Calculated properties

compound	symmetry	theory	result	expt.
Co5Ni	Cmmm, #65	DFT (r2SCAN)	magnetic polarization J 1.80 T; spin polarization at EF -69 %	-
Li5CrI8	Cmmm, #65	r2SCAN+U+rVV10	magnetic polarization J 0.086 T	-
C16H10CuF6N2O2	P-1, #2	r2SCAN+rVV10	magnetic polarization J 0.032 T	-
Ba2CuMo2F14	C2/c, #15	r2SCAN+U	magnetic polarization J 0.12 T	-
K4Y3PaS8	R-3m, #166	r2SCAN+rVV10	magnetic polarization J 0.049 T; spin polarization at EF 71 %	-
Rb2Pa(IO3)6	R-3, #148	DFT (r2SCAN)	magnetic polarization J 0.024 T	-
U2N3H	C2/m, #12	DFT (r2SCAN)	magnetic polarization J 0.31 T; spin polarization at EF 100 %	-
NaLaUS4	Imma, #74	r2SCAN+rVV10	magnetic polarization J 0.11 T	-
Ca2MnGeO6	P21/c	r2SCAN+U	magnetic polarization J 0.34 T	-
Np2S3	Pnma, #62	DFT (r2SCAN)	magnetic polarization J 0.81 T; spin polarization at EF 77 %	-
RbSrVCl6	P312, #149	r2SCAN+U+rVV10	magnetic polarization J 0.082 T	-
LaSc2Ag2	P4/mbm, #127	DFT (r2SCAN)	magnetic polarization J 0.10 T; spin polarization at EF 23 %	-
Sr2EuBiO6	R-3, #148	DFT (r2SCAN)	magnetic polarization J 0.46 T	-
CrMn2B4	Immm, #71	DFT (r2SCAN)	magnetic polarization J 0.72 T; spin polarization at EF -42 %	-
TlWF6	P-1	r2SCAN+U	magnetic polarization J 0.090 T	-
Co8Ni3	C2/m, #12	DFT (r2SCAN)	magnetic polarization J 1.66 T; spin polarization at EF -66 %	-
La3ZnSi	P-1, #2	DFT (r2SCAN)	magnetic polarization J 0.069 T; spin polarization at EF 21 %	-
Rb2EuBr5	Pnma, #62	r2SCAN+rVV10	magnetic polarization J 0.26 T	-
FeNi3	P6_3/mmc, #194	DFT (r2SCAN)	magnetic polarization J 1.41 T; spin polarization at EF -60 %	FeNi3 (fcc): saturation magnetisation = 1.265 T (300 K)
MnAmOTe2	C2/m, #12	DFT (r2SCAN)	magnetic polarization J 1.05 T; spin polarization at EF 92 %	-
ScNiPdPt	Pmmm, #47	DFT (r2SCAN)	magnetic polarization J 0.11 T; spin polarization at EF -68 %	-
C14H12CoF2O6	P2_1/c, #14	r2SCAN+rVV10	magnetic polarization J 0.10 T	-
TlMn2Se4	P2/m, #10	r2SCAN+rVV10	magnetic polarization J 0.46 T; spin polarization at EF 100 %	-
BaLa5Zn4	P4/mmm, #123	DFT (r2SCAN)	magnetic polarization J 0.078 T; spin polarization at EF 19 %	-